First-principles data

We ran DFT (r2SCAN) on TiV$_3$Mn$_6$Fe$_8$Si$_6$ (P-3m1, trigonal) and found that its maximum local magnetic moment is 2.87 Bohr magnetons, its magnetisation μ$_{0M}$ is 0.22 T and its magnitude of the spin polarisation of the Fermi-level density of states is 100 %.

When lithium vanadium telluride (Li$_2$VTe$_2$) (R-3m, rhombohedral) is calculated with HSE06+D3, the maximum local magnetic moment is 2.59 Bohr magnetons, the magnetisation μ$_{0M}$ is 0.00 T and the ferromagnetic stabilization energy relative to the lowest competing magnetic order is -17 meV per magnetic atom.